Calculated properties

MgP2 [Pna21] by diffusion Monte Carlo on cohesion (with LDA's fixed nodes) => diffusion Monte Carlo cohesive energy 3.20 eV/atom